Simulation summary

crystal; space group; system; theory; remark; result
Mg4Bi2N; I4/mmm; -; PET-OMat-S (machine-learned potential); -; "elastic stiffness coefficient c44 20.45 GPa; polycrystalline Poisson's ratio ν (Hill average) 0.317; v_L (polycrystal) 3.884 km/s; aggregate shear-wave velocity V_S 2.011 km/s; Debye temperature (elastic) 243.0 K"
ordered Al0.5In0.5SiTe3; P312; -; MACE-MPA-0+D3(BJ) (machine-learned potential); -; "elastic stiffness coefficient c44 9.01 GPa; polycrystalline Poisson's ratio ν (Hill average) 0.295"
TiTaNb2; F-43m; -; PBEsol; -; "elastic stiffness coefficient c44 30.34 GPa; polycrystalline Poisson's ratio ν (Hill average) 0.410; v_L (polycrystal) 4.635 km/s; aggregate shear-wave velocity V_S 1.813 km/s; Debye temperature (elastic) 237.0 K"
CClP; I4mm; external pressure of 1.5 GPa; HSE06+D3; -; elastic stiffness coefficient c44 -2.80 GPa
KAgC2N2; R-3m; -; PBEsol; -; "elastic stiffness coefficient c44 0.39 GPa; median photon energy hν for optical transitions 8.333 eV"
CaVMnP2; I-4m2; -; PET-OMat-S (machine-learned potential); -; "elastic stiffness coefficient c44 40.72 GPa; polycrystalline Poisson's ratio ν (Hill average) 0.271; v_L (polycrystal) 4.763 km/s; aggregate shear-wave velocity V_S 2.670 km/s; Debye temperature (elastic) 345.6 K"
KCd2Hg2Sb3; R-3m; -; PET-MAD-S 1.6 (machine-learned potential); -; "elastic stiffness coefficient c44 10.28 GPa; polycrystalline Poisson's ratio ν (Hill average) 0.270; v_L (polycrystal) 2.593 km/s; aggregate shear-wave velocity V_S 1.456 km/s; Debye temperature (elastic) 151.7 K"
TiPt2Al; P4/mmm; on the lattice of TiCu2Al; EAM (force field); doubtful: it relaxed to a cell whose proportions differ from the given one's by over 8%; "elastic stiffness coefficient c44 93.20 GPa; polycrystalline Poisson's ratio ν (Hill average) 0.393; v_L (polycrystal) 4.767 km/s; aggregate shear-wave velocity V_S 2.000 km/s; Debye temperature (elastic) 275.1 K"
Cs3Ta2BiO9; P-3m1; -; MACE-MPA-0 (machine-learned potential); -; "elastic stiffness coefficient c44 53.78 GPa; polycrystalline Poisson's ratio ν (Hill average) 0.102; v_L (polycrystal) 4.085 km/s; aggregate shear-wave velocity V_S 2.720 km/s; Debye temperature (elastic) 351.6 K"
NbPdS2; R-3m; -; PET-OMat-S (machine-learned potential); -; "elastic stiffness coefficient c44 19.47 GPa; polycrystalline Poisson's ratio ν (Hill average) 0.330; v_L (polycrystal) 4.943 km/s; aggregate shear-wave velocity V_S 2.491 km/s; Debye temperature (elastic) 316.4 K"
ordered In0.75Al0.25As0.75Sb0.25; R3m; -; vdW-DF2; -; "elastic stiffness coefficient c44 19.19 GPa; polycrystalline Poisson's ratio ν (Hill average) 0.269; empirical-model Hv 3.065 GPa; v_L (polycrystal) 3.734 km/s; aggregate shear-wave velocity V_S 2.098 km/s; Debye temperature (elastic) 218.2 K"
ScCr4C4; I4/m; -; SevenNet-0 (machine-learned potential); -; "elastic stiffness coefficient c44 73.34 GPa; polycrystalline Poisson's ratio ν (Hill average) 0.329; v_L (polycrystal) 6.524 km/s; aggregate shear-wave velocity V_S 3.294 km/s; Debye temperature (elastic) 507.5 K"
ordered Cd0.2Zn0.8S0.4Se0.6; R3m; -; Stillinger-Weber (force field); -; "elastic stiffness coefficient c44 32.43 GPa; polycrystalline Poisson's ratio ν (Hill average) 0.294; v_L (polycrystal) 4.832 km/s; aggregate shear-wave velocity V_S 2.610 km/s; Debye temperature (elastic) 306.6 K"
ZrRhAs; F-43m; -; LDA; -; "elastic stiffness coefficient c44 76.32 GPa; polycrystalline Poisson's ratio ν (Hill average) 0.333; v_L (polycrystal) 5.576 km/s; aggregate shear-wave velocity V_S 2.790 km/s; Debye temperature (elastic) 355.8 K"
Fe2Al3; P-3m1; -; PET-OMat-S (machine-learned potential); not the ground state; "elastic stiffness coefficient c44 51.64 GPa; polycrystalline Poisson's ratio ν (Hill average) 0.272; v_L (polycrystal) 5.715 km/s; aggregate shear-wave velocity V_S 3.200 km/s; Debye temperature (elastic) 437.0 K"
VCr2CoRh4; I4/mmm; -; SevenNet-0 (machine-learned potential); -; "elastic stiffness coefficient c44 83.31 GPa; ω_max(Γ) of the simulation cell 239.2 cm⁻¹; ΔE_mix vs. I4/mmm VCr2Rh5 and I4/mmm VCr2Co5 40.60 meV atom⁻¹; polycrystalline Poisson's ratio ν (Hill average) 0.400; v_L (polycrystal) 5.305 km/s; aggregate shear-wave velocity V_S 2.162 km/s"